Calculated properties

LiNi$_2$Ga$_3$O$_8$ in Cm, monoclinic
functional: PBE+U
remark: another spin order may be lower
M$_{tot}$: 2.00 μB per formula unit

SrAl$_3$Si in P4/nmm, tetragonal
functional: DFT-r2SCAN
total spin moment: 0.00 μB per formula unit

Sb$_2$B$_3$N$_3$ in P321, trigonal
functional: r2SCAN+rVV10
magnetic moment: 0.00 μB per formula unit

ZnGe2B12 in Pnma
functional: r2SCAN+rVV10
total magnetic moment per formula unit: 0.00 μB

fergusonite LuTaO$_4$ in C2/c, monoclinic
functional: DFT-HSE06
net moment per formula unit: 0.00 μB

Nb$_4$CrN$_5$ in I4/m, tetragonal
functional: optPBE-vdW
remark: another spin order may be lower
total magnetic moment: 2.60 μB/formula unit

NbFe4Co in F-43m
functional: DFT-PBEsol
total magnetization per formula unit: 7.36 Bohr magnetons

Y$_5$AlSi$_6$O$_{21}$ in C2, monoclinic
functional: PBE0
magnetic moment: 0.00 μB per formula unit

MnFe4Ga in P-1
functional: DFT-r2SCAN
net moment: 13.9 μB/formula unit

SrAl$_4$ in I4/mmm, tetragonal
functional: DFT-r2SCAN
magnetic moment: 0.00 μB per formula unit

Ba$_2$IrGa in P$\bar{3}$m1, trigonal
functional: DFT-r2SCAN
total magnetic moment: 0.00 μB per formula unit

Fe$_3$Ni$_5$ in Cmmm, orthorhombic
functional: mTASK
net moment: 13.02 μB/formula unit

K$_2$TlNpSe$_4$ in P2/m, monoclinic
functional: r2SCAN+rVV10
M$_{tot}$: 0.00 μB per formula unit

Ni$_2$RhSn in C2/m, monoclinic
functional: DFT-r2SCAN
magnetic moment per formula unit: 0.91 μB

Ba$_2$CaSi$_2$O$_5$Br$_4$ in P42$_1$2, tetragonal
functional: DFT-r2SCAN
total spin moment: 0.00 μB/formula unit

Y$_5$AsSe$_4$ in Immm, orthorhombic
functional: r2SCAN+rVV10
total spin moment: 0.00 μB/formula unit

Ra2EuTeO6 in Fm-3m
functional: DFT-r2SCAN
net magnetic moment: 7.0 μB/formula unit

CrCoP in Pnma, orthorhombic
functional: DFT-r2SCAN
net moment per formula unit: 0.00 μB

TlPb$_2$SbTe$_4$ in R3m, rhombohedral
functional: rev-vdW-DF2
magnetic moment: 0.00 μB/formula unit

CsCoRhS3 in P21/m
functional: DFT-r2SCAN
total spin moment: 0.00 μB per formula unit

BaCuNpS$_3$ in Cmcm, orthorhombic
functional: DFT-r2SCAN
magnetic moment: 4.00 μB per formula unit

Sc2Zr3IrPt2 in Ama2
functional: DFT-r2SCAN
total magnetic moment: 0.00 μB/formula unit

Na$_4$Ga$_3$Ge$_3$O$_{12}$Br sodalite
functional: DFT-r2SCAN
total spin moment per formula unit: 0.00 μB

Ti$_4$CN$_3$ in Pm$\bar{3}$m, cubic
functional: DFT-r2SCAN
net moment: 0.00 μB/formula unit